First-principles data

| compound | symmetry | case | functional | remark | result | experiment |
|---|---|---|---|---|---|---|
| La2YBi3 | P-3m1 | - | HSE06 | - | calculated Eg (with SOC) 0.00 eV | - |
| BaW6O18 | P6mm | - | r2SCAN+U | - | calculated Eg (with SOC) 0.00 eV | - |
| Ti2Ru3Sn | P4/mmm | - | r2SCAN | - | calculated Eg (with SOC) 0.00 eV | - |
| ScHf7Zr2 | Cmmm | - | r2SCAN | - | calculated Eg (with SOC) 0.00 eV | - |
| Sc2InSe4 | Cmcm | - | HSE06 | - | calculated Eg (with SOC) 0.00 eV | - |
| Ge2.222Si0.778N4 | P63/m | random substitutional alloy | HSE06 | - | calculated Eg (with SOC) 4.32 eV | - |
| TiNiAuZn | F-43m | - | r2SCAN | - | calculated Eg (with SOC) 0.00 eV | - |
| Tl4InSbCl12 | P4/mmm | - | HSE06 | - | calculated Eg (with SOC) 2.33 eV | - |
| Mg2NiAu8 | Immm | - | r2SCAN | - | calculated Eg (with SOC) 0.00 eV | - |
| In4GaBi | Immm | - | r2SCAN | - | calculated Eg (with SOC) 0.00 eV | - |
| Li4Tb3ErTe8 | R-3m | - | HSE06 | 4f levels left out | calculated Eg (with SOC) 1.22 eV | - |
| Li2PaTiS4 | P2/m | - | r2SCAN | - | calculated Eg (with SOC) 0.00 eV | - |
| Cu2CdSnTe3.6S0.4 | I-42m | random alloy | HSE06 | - | calculated Eg (with SOC) 0.51 eV; calculated band gap bowing parameter 0.66 eV; bowing parameter with spin-orbit coupling 0.60 eV | - |
| SiGe (Ge content 25.5%) | Fd-3m | random substitutional alloy | HSE06 | - | calculated Eg (with SOC) 1.05 eV; calculated band gap bowing parameter 0.18 eV | - |
| TaCoGe | Pnma | - | HSE06 | - | calculated Eg (with SOC) 0.00 eV | - |
| LaAuS | R-3m | - | HSE06 | - | calculated Eg (with SOC) 0.00 eV | - |
| Re3As7 | Im-3m | - | HSE06 | - | calculated Eg (with SOC) 0.00 eV | - |
| BiLaO2Te | I4/mmm | random substitutional alloy | HSE06 | - | calculated Eg (with SOC) 1.28 eV | - |
| ScIrAu2 | P4/mmm | - | HSE06 | - | calculated Eg (with SOC) 0.00 eV | - |
| Mg6Cd2InSe9 | P1 | - | HSEsol | - | calculated Eg (with SOC) 1.39 eV; mass density 4.16 g/cm³; energy relative to competing phases 69 meV atom⁻¹ | - |
| Ca2RhAu | P4/mmm | - | r2SCAN | - | calculated Eg (with SOC) 0.00 eV | - |
| full-Heusler Li2TlBi | - | - | HSE06 | - | calculated Eg (with SOC) 0.12 eV | - |
| Zr4C2SbS | P-6m2 | - | r2SCAN | - | calculated Eg (with SOC) 0.00 eV | - |
| Ba2Pt6InGe | C2/m | - | r2SCAN | - | calculated Eg (with SOC) 0.00 eV | - |
| HfZr2Cu | P4/mmm | - | r2SCAN | - | calculated Eg (with SOC) 0.00 eV | - |
| La3PTe2 | C2/m | - | HSE06 | - | calculated Eg (with SOC) 0.00 eV | - |
| Ba3Sr3AuIn2 | P-62m | - | r2SCAN | - | calculated Eg (with SOC) 0.00 eV | - |
| Cu2Au5 | C2/c | - | r2SCAN | - | calculated Eg (with SOC) 0.00 eV | - |
| Sr2AgSn | P4/mmm | - | r2SCAN | - | calculated Eg (with SOC) 0.00 eV | - |
| Ca3Ir2As4 | C2/m | - | r2SCAN | - | calculated Eg (with SOC) 0.00 eV | - |
| Ag3Ni3PtO8 | C2/m | - | r2SCAN+U | - | calculated Eg (with SOC) 0.00 eV | - |
| AuSe | I4/m | - | HSE06 | - | calculated Eg (with SOC) 0.00 eV | AuSe (β, C2/m): band gap = 0.7 eV (bulk) |